formula	symmetry	functional	result
tetragonal Ag4AuF	#123	r2SCAN	energy above hull 28 meV/atom; cohesive energy 3.06 eV/atom; states at Fermi level 0.20 per eV per atom; unenhanced Sommerfeld coefficient 2.88 mJ/(mol K²); density 11.24 g/cm³; formation energy with spin-orbit coupling -0.426 eV/atom
BaGa12Ge4	Im-3	r2SCAN	energy above hull 114 meV/atom; cohesive energy 3.07 eV/atom; states at Fermi level 0.34 per eV per atom; unenhanced Sommerfeld coefficient 13.6 mJ/(mol K²); density 5.87 g/cm³
orthorhombic ordered LaTe0.75S0.25	#65	r²SCAN+rVV10	energy above hull 27 meV/atom; cohesive energy 5.41 eV/atom; states at Fermi level 0.42 per eV per atom; unenhanced Sommerfeld coefficient 1.98 mJ/(mol K²); density 6.36 g/cm³; formation energy with spin-orbit coupling -1.967 eV/atom
tetragonal Pd9Cu2In	#123	r2SCAN	energy above hull 22 meV/atom; cohesive energy 4.12 eV/atom; states at Fermi level 0.89 per eV per atom; unenhanced Sommerfeld coefficient 25.1 mJ/(mol K²); density 11.26 g/cm³